First-principles data

| Crystal | Symmetry | Method | Net moment [μB/formula unit] |
|---|---|---|---|
| Cs₂MnTiTe₄ | Fddd, No. 70 | r2SCAN+rVV10 | 5.00 |